compound, space group, method, isotropic Eliashberg T_c (r2SCAN) [K]
Rb3Po4O12, Im-3m, isotropic Eliashberg theory in r2SCAN, 13.3
Zr4ZnGa3, Pmm2, isotropic Eliashberg theory in r2SCAN, 0.3